Calculated properties

DFT-r2SCAN predicts that Ag3Y7 [P63mc, no. 186] has a total spin moment of 2.21 μB/formula unit.

DFT-r2SCAN gives RhCeAsO [P4/nmm, no. 129] a total spin moment of 0.00 μB/formula unit.

r²SCAN+rVV10 predicts that ScMgSrF7 [Cmc21, no. 36] has a total spin moment of 0.00 μB/formula unit.

DFT-r2SCAN gives HfLaO [Pmma, no. 51] a total spin moment of 0.00 μB/formula unit.

DFT-HSE06 gives LaMg3N3 [P63/m] a total spin moment of 0.00 μB/formula unit.

DFT-PBE gives Li2Rh2NiSi2 [Pbam] a total spin moment of 0.00 μB/formula unit.

DFT-PBE gives PbPt2Y2 [P4/mbm, no. 127] a total spin moment of 0.00 μB/formula unit.

DFT-r2SCAN gives ZnBa2O3 [C2/c, no. 15] a total spin moment of 0.00 μB/formula unit.

r²SCAN+U predicts that MoHfO4 [I41/amd, no. 141] has a total spin moment of 2.00 μB/formula unit.

r²SCAN+rVV10 predicts that Fe3RhTa4 [P4/mmm, no. 123] (remark: another spin order may be lower) has a total spin moment of 4.10 μB/formula unit.

DFT-r2SCAN gives Sc4BN5 [Ama2, no. 40] a total spin moment of 0.00 μB/formula unit.

DFT-HSE06 predicts that Be3Mn3Se4Te2 [P3m1] (remark: not the ground state) has a total spin moment of 15.0 μB/formula unit.